Calculations on C4H7N3O4S (space group P21/c) with r²SCAN+rVV10 yield a zz component of the S electric-field-gradient tensor in its principal axis system of 5.33 ×10²¹ V/m², a η_Q(S) of 0.36, a modulus of the sulfur nuclear quadrupole coupling e²Qq/h of 8.94 MHz and a highest-frequency S NQR line of 4.56 MHz.
With r²SCAN, we obtain for Ba2SrGa (space group P4/mmm) a zz component of the Ba electric-field-gradient tensor in its principal axis system of 2.93 ×10²¹ V/m², a η_Q(Ba) of 0.00, a modulus of the barium nuclear quadrupole coupling e²Qq/h of 16.7 MHz, a highest-frequency Ba NQR line of 8.35 MHz, a zz component of the Sr electric-field-gradient tensor in its principal axis system of 1.71 ×10²¹ V/m² and a η_Q(Sr) of 0.00.
With r²SCAN, we obtain for Sr2PdSn3 (space group Cm) a zz component of the Pd electric-field-gradient tensor in its principal axis system of -2.18 ×10²¹ V/m², a η_Q(Pd) of 0.28, a modulus of the palladium nuclear quadrupole coupling e²Qq/h of 34.8 MHz and a highest-frequency Pd NQR line of 10.3 MHz.
With r²SCAN+rVV10, we obtain for Tl2Ca2USe6 (space group C2/m) a zz component of the U electric-field-gradient tensor in its principal axis system of 2.93 ×10²¹ V/m² and a η_Q(U) of 0.48.
With r²SCAN+rVV10, we obtain for RbGe3As3 (space group Pnma) a zz component of the Rb electric-field-gradient tensor in its principal axis system of -3.54 ×10²¹ V/m², a η_Q(Rb) of 0.97, a modulus of the rubidium nuclear quadrupole coupling e²Qq/h of 11.4 MHz and a highest-frequency Rb NQR line of 6.54 MHz.
With r²SCAN, we obtain for ScHfIrGa (space group P4mm) a zz component of the Ga electric-field-gradient tensor in its principal axis system of 1.43 ×10²¹ V/m², a η_Q(Ga) of 0.00, a modulus of the gallium nuclear quadrupole coupling e²Qq/h of 5.93 MHz and a highest-frequency Ga NQR line of 2.97 MHz.
Calculations on LiTlThTe3 (space group Cmcm) with r²SCAN+rVV10 yield a zz component of the Li electric-field-gradient tensor in its principal axis system of -0.04 ×10²¹ V/m², a η_Q(Li) of 0.26, a modulus of the lithium nuclear quadrupole coupling e²Qq/h of 0.039 MHz, a highest-frequency Li NQR line of 0.020 MHz, a zz component of the Tl electric-field-gradient tensor in its principal axis system of 5.65 ×10²¹ V/m² and a η_Q(Tl) of 0.57.
Calculations on SrRhSi2 (space group R-3m) with r²SCAN yield a zz component of the Sr electric-field-gradient tensor in its principal axis system of 0.10 ×10²¹ V/m², a η_Q(Sr) of 0.00, a modulus of the strontium nuclear quadrupole coupling e²Qq/h of 0.770 MHz, a highest-frequency Sr NQR line of 0.128 MHz, a zz component of the Rh electric-field-gradient tensor in its principal axis system of 7.97 ×10²¹ V/m² and a η_Q(Rh) of 0.00.
With r²SCAN, we obtain for Co5SiB2 (space group I4/mcm) a zz component of the Si electric-field-gradient tensor in its principal axis system of 0.84 ×10²¹ V/m², a η_Q(Si) of 0.00, a zz component of the B electric-field-gradient tensor in its principal axis system of 0.30 ×10²¹ V/m², a η_Q(B) of 0.32, a modulus of the boron nuclear quadrupole coupling e²Qq/h of 0.296 MHz and a highest-frequency B NQR line of 0.151 MHz.
Calculations on yavapaiite-type BaSn(PO4)2 with r²SCAN yield a zz component of the P electric-field-gradient tensor in its principal axis system of -2.89 ×10²¹ V/m² and a η_Q(P) of 0.05.
With r²SCAN, we obtain for MnRhPdPt (space group Pmmm) a zz component of the Mn electric-field-gradient tensor in its principal axis system of 0.89 ×10²¹ V/m², a modulus of the manganese nuclear quadrupole coupling e²Qq/h of 7.10 MHz, a highest-frequency Mn NQR line of 2.13 MHz, a zz component of the Rh electric-field-gradient tensor in its principal axis system of 1.32 ×10²¹ V/m² and a η_Q(Rh) of 0.97.
With r²SCAN, we obtain for Y6C3TeS2 (space group C2/m) a zz component of the Te electric-field-gradient tensor in its principal axis system of 3.12 ×10²¹ V/m², a η_Q(Te) of 0.02, a zz component of the S electric-field-gradient tensor in its principal axis system of 1.98 ×10²¹ V/m², a η_Q(S) of 0.13, a modulus of the sulfur nuclear quadrupole coupling e²Qq/h of 3.32 MHz and a highest-frequency S NQR line of 1.66 MHz.
With r²SCAN, we obtain for YCo3Zn2 (space group P6/mmm) a zz component of the Zn electric-field-gradient tensor in its principal axis system of -9.06 ×10²¹ V/m², a η_Q(Zn) of 0.00, a modulus of the zinc nuclear quadrupole coupling e²Qq/h of 26.7 MHz and a highest-frequency Zn NQR line of 8.02 MHz.
Calculations on Cs2KZnF6 (space group Fm-3m) with r²SCAN yield a zz component of the Cs electric-field-gradient tensor in its principal axis system of 0.00 ×10²¹ V/m², a zz component of the K electric-field-gradient tensor in its principal axis system of 0.00 ×10²¹ V/m², a zz component of the Zn electric-field-gradient tensor in its principal axis system of 0.00 ×10²¹ V/m², a zz component of the F electric-field-gradient tensor in its principal axis system of 12.3 ×10²¹ V/m² and a η_Q(F) of 0.00.
With r²SCAN, we obtain for K3Gd(BH4)6 (space group P21/c) a zz component of the Gd electric-field-gradient tensor in its principal axis system of 2.04 ×10²¹ V/m², a η_Q(Gd) of 0.65, a modulus of the gadolinium nuclear quadrupole coupling e²Qq/h of 62.6 MHz and a highest-frequency Gd NQR line of 33.4 MHz.
With r²SCAN+rVV10, we obtain for YZrBi (space group P4/nmm) a zz component of the Y electric-field-gradient tensor in its principal axis system of -4.47 ×10²¹ V/m², a η_Q(Y) of 0.00, a zz component of the Zr electric-field-gradient tensor in its principal axis system of 3.15 ×10²¹ V/m², a η_Q(Zr) of 0.00, a modulus of the zirconium nuclear quadrupole coupling e²Qq/h of 13.4 MHz and a highest-frequency Zr NQR line of 4.02 MHz.
With r²SCAN, we obtain for ScZrNiRu (space group Pmmm) a zz component of the Ru electric-field-gradient tensor in its principal axis system of -5.16 ×10²¹ V/m², a η_Q(Ru) of 0.88, a modulus of the ruthenium nuclear quadrupole coupling e²Qq/h of 57.4 MHz and a highest-frequency Ru NQR line of 15.5 MHz.
With r²SCAN+rVV10, we obtain for CdMnSe2 (space group P3m1) a zz component of the Cd electric-field-gradient tensor in its principal axis system of -0.23 ×10²¹ V/m², a η_Q(Cd) of 0.48, a zz component of the Mn electric-field-gradient tensor in its principal axis system of -0.26 ×10²¹ V/m², a η_Q(Mn) of 0.23, a modulus of the manganese nuclear quadrupole coupling e²Qq/h of 2.11 MHz and a highest-frequency Mn NQR line of 0.627 MHz.
With r²SCAN, we obtain for MgCoIn4 (space group Pmma) a zz component of the Mg electric-field-gradient tensor in its principal axis system of -1.46 ×10²¹ V/m², a η_Q(Mg) of 0.57, a modulus of the magnesium nuclear quadrupole coupling e²Qq/h of 7.04 MHz, a highest-frequency Mg NQR line of 2.00 MHz, a zz component of the Co electric-field-gradient tensor in its principal axis system of -0.58 ×10²¹ V/m² and a η_Q(Co) of 0.45.
Calculations on SnV5(PO4)6 (space group P1) with r²SCAN+U yield a zz component of the Sn electric-field-gradient tensor in its principal axis system of 1.85 ×10²¹ V/m² and a η_Q(Sn) of 0.56.
Calculations on AgAsOF4 (space group P21/c) with r²SCAN yield a zz component of the Ag electric-field-gradient tensor in its principal axis system of -4.30 ×10²¹ V/m², a η_Q(Ag) of 0.76, a zz component of the As electric-field-gradient tensor in its principal axis system of 5.99 ×10²¹ V/m², a η_Q(As) of 0.47, a modulus of the arsenic nuclear quadrupole coupling e²Qq/h of 45.0 MHz and a highest-frequency As NQR line of 23.3 MHz.
With r²SCAN, we obtain for Pd5Ge (space group Cmmm) a zz component of the Ge electric-field-gradient tensor in its principal axis system of -2.11 ×10²¹ V/m², a η_Q(Ge) of 0.32, a modulus of the germanium nuclear quadrupole coupling e²Qq/h of 10.0 MHz and a highest-frequency Ge NQR line of 1.65 MHz.
With r²SCAN, we obtain for Sr3Ag9Zn2 (space group Immm) a zz component of the Zn electric-field-gradient tensor in its principal axis system of 4.36 ×10²¹ V/m², a η_Q(Zn) of 0.34, a modulus of the zinc nuclear quadrupole coupling e²Qq/h of 12.9 MHz and a highest-frequency Zn NQR line of 3.78 MHz.
With r²SCAN+rVV10, we obtain for C21H16FN (space group P-1) a zz component of the N electric-field-gradient tensor in its principal axis system of -7.36 ×10²¹ V/m², a η_Q(N) of 0.08, a modulus of the nitrogen nuclear quadrupole coupling e²Qq/h of 3.64 MHz, a highest-frequency N NQR line of 2.80 MHz, a zz component of the F electric-field-gradient tensor in its principal axis system of 27.1 ×10²¹ V/m² and a η_Q(F) of 0.16.